Calculated properties

HfWTi2Si4 (Pmm2) / HSE06 / minimum optical phonon frequency ω_min at the Γ point (imaginary modes negative) 61.60 1/cm
trigonal Hf3Zr2SSe9 (P3m1, no. 156), neutral Se vacancy (site 8 of 9), vs. pure elements, 45 atoms/cell / MACE-MPA-0+D3(BJ) (machine-learned potential) / energy of formation 3.14 eV
monoclinic GeSiSe3 (C2/m, no. 12) / vdW-DF3-opt2 / ρ 4.55 g/cc / energy above the convex hull of competing phases 48 meV/atom
orthorhombic strontium rhodium boride SrRh2B2 (Fddd, no. 70) / r2SCAN with spin–orbit coupling (remark: The undoped crystal's own electrons and holes change the coefficient by 10 μV/K or more up to 10²¹ per cm³ at 300 K, up to 10²¹ at 600 K and up to 10²¹ at 900 K, and the second set's often at heavier doping and lower temperature too. Those values hang on the overlap, and on giving electrons and holes the same relaxation time. r2SCAN can close a real gap. HSE06 gives these bands no gap) / electrical conductivity per relaxation time σ/τ of the undoped material at 300 K 100 ×10¹⁸ per Ω m s / electrical conductivity per relaxation time σ/τ of the undoped material at 600 K 110 ×10¹⁸ per Ω m s / electrical conductivity per relaxation time σ/τ of the undoped material at 900 K 110 ×10¹⁸ per Ω m s
monoclinic barium palladium arsenide Ba3Pd2As4 (C2/m, no. 12) / r2SCAN+rVV10 / volume 26.1 A^3/atom
half-Heusler CaAuBi / r2SCAN+rVV10 / ρ 9.14 g/cc / energy above the convex hull of competing phases -95 meV/atom / atomization energy per atom 3.63 eV/atom / electronic DOS g(EF) 0.09 per eV per atom
CaAl9ZrO15(BO3) (P63/m) / r2SCAN / Ca RMS displacement per axis at 0 K 0.055 angstrom / Al RMS displacement per axis at 0 K 0.042 angstrom / Zr RMS displacement per axis at 0 K 0.030 angstrom / B RMS displacement per axis at 0 K 0.049 angstrom / O RMS displacement per axis at 0 K 0.049 angstrom
tetragonal Hf-Ni-Pt compound HfNi2Pt (P4/mmm, no. 123) / r2SCAN / Fermi-level DOS including spin-orbit effects 0.17 per eV per atom / cohesive energy including spin-orbit coupling 5.82 eV/atom